Calculations on the Au-Pd-In compound Au2PdIn (I-4m2) with PBEsol yield a volume of 17 Å³ per atom.